[r2SCAN] MgPd5Cu2 (I4/mmm): average interband contribution to Im(ε) in the 800–2500 nm range = 29
[r²SCAN+rVV10 with HSE06 band edges] tetragonal BaNb4O6(001)/cubic zinc selenide (110) contact (remark: this method failed a lab check: a barrier's change between two metals on one substrate): electron barrier height = 0.760 eV, hole barrier height = 1.58 eV
[HSE06] K3Na(SO4)2 (P-3m1): calculated minimum direct energy gap = 7.57 eV, calculated energy gap including spin-orbit interaction = 7.45 eV
[r²SCAN+D4] B2 RhAl (Pm-3m): cell volume per atom = 13.1 Å3/atom
[r2SCAN] LiSc2Ir (Fm-3m), 193Ir Mössbauer spectrum: Ir isomer shift δ (vs. Ir metal) = 2.18 mm/s, ΔEQ(Ir) = 0.00 mm/s
[r2SCAN] Na2Te2O7 (0 1 0) (Imma): surface formation energy = 0.94 J/m2
[r2SCAN] cubic ScB12 (1 1 1), 6 B termination above 3 B: WF = 6.15 eV
[r2SCAN] NbNi9Sb2 (P4/mmm): 4d-projected local density of states at the Fermi level per eV per niobium atom = 0.35, 3d-projected local density of states at the Fermi level per eV per nickel atom = 0.47, 5s-projected local density of states at the Fermi level per eV per antimony atom = 0.014, 5p-projected local density of states at the Fermi level per eV per antimony atom = 0.39
[r²SCAN+U] ZnNiP2O7 (P-1): principal component of the electric field gradient at the zinc site = 5.09 ×10²¹ V/m², EFG asymmetry (Zn) = 0.73, unsigned quadrupole coupling constant (QCC) of Zn = 15.0 MHz, highest-frequency Zn NQR line = 4.15 MHz, principal component of the electric field gradient at the nickel site = 6.03 ×10²¹ V/m², EFG asymmetry (Ni) = 0.06
[r²SCAN+rVV10] KTaH2Cl8 (P-1): cell volume per atom = 25.1 Å3/atom
[r²SCAN+rVV10] cubic AuZn(100) on rhombohedral zinc metastannate (11-20) (remark: this method failed a lab check: work of separation): ideal work of separation = 2.09 J/m2
[r²SCAN+rVV10] BaIn3Bi2 (C2/m): (ρλ)_max (worst transport axis) = 41.1 ×10⁻¹⁶ Ω m²
[r²SCAN+rVV10 shifted to the HSE06 gap] Bi4Te3Se3 (Cm): refractive index n (λ → ∞) = 4.45, optical dielectric constant = 19.8, optical constant n at 589 nm = 6.40, birefringence Δn at long wavelengths = 0.263, optical birefringence at 589 nm = 1.004, threshold energy for direct absorption of 1 per micrometer = 1.10 eV
[r2SCAN] Ta2Ga (I4/mcm): volumetric mass density = 14.28 g/cc, decomposition energy ΔEd (compound minus competing phases) = -3 meV atom⁻¹, E_coh per atom = 6.51 eV per atom, total DOS at the Fermi energy = 0.46 per eV per atom
[r2SCAN] Ti2CuPd5 (I4/mmm), -2.4% biaxial strain in the (001) plane (remark: doubtful: two programs disagree under PBEsol): density of states N(E) averaged over approximately EF ± 0.2 eV = 0.669 states/eV per atom
[r²SCAN+rVV10] amorphous Si55Y36Mg9 oxide (remark: a learned potential made the glass): harmonic specific heat at 100 K = 0.229 J/g·K, harmonic specific heat at 150 K = 0.353 J/g·K, harmonic specific heat at 200 K = 0.451 J/g·K, harmonic specific heat at 250 K = 0.528 J/g·K, harmonic specific heat at 300 K = 0.590 J/g·K, harmonic specific heat at 400 K = 0.678 J/g·K
[r2SCAN] K2SrV4O12 (P4/nbm), at 300 K: v_median of heat-carrying phonons = 1.9 km/s
[r²SCAN+rVV10 shifted to the HSE06 gap] Rb4GeS4 (P42/nmc): threshold energy for direct absorption of 1 per micrometer = 3.99 eV, calculated absorption onset relative to the band gap = 0.39 eV, threshold energy for direct absorption of 10 per micrometer = 4.35 eV, α_dir(589 nm) = 0.00 per μm, theoretical maximum power conversion efficiency of a 0.5 μm thick solar cell from direct absorption = 0.1 %
[r2SCAN] Sc2CuIn8 (P4/mmm): CIELAB lightness L* = 85, color coordinate a* = 2, yellowness (b*) = 1, CIELAB chroma C* = 2
[r2SCAN] Fe2Pd5Pt (Pbam): Fe 3d orbital occupancy per atom = 6.3, centroid of the occupied Fe 3d PDOS (EF = 0) = -4.14 eV, Pd 4d orbital occupancy per atom = 9.3, centroid of the occupied Pd 4d PDOS (EF = 0) = -3.06 eV, Pt 5d orbital occupancy per atom = 9.1, centroid of the occupied Pt 5d PDOS (EF = 0) = -3.36 eV
[r2SCAN] AgBiVO5 (C2/c): percentage of solar radiation absorbed by an opaque slab = 76 %, luminous transmittance of a 10 nm thick film = 85 %, spectral extent of optical hyperbolicity = 1.05 eV, average interband contribution to Im(ε) in the 800–2500 nm range = 2.2
[r2SCAN] YAg3P2S8 (1 1 0) (C2/c), AgS termination above Ag and S, from the bulk band edges: surface ionization potential (IP) = 5.40 eV
[HSE06] Sc2Co3Si (10-10) (P63/mmc), 8.6 Å film: net spin moment = 0.58 Bohr magnetons per atom
[HSE06] Co3Bi2Se2 (C2/m): calculated Eg = 0.00 eV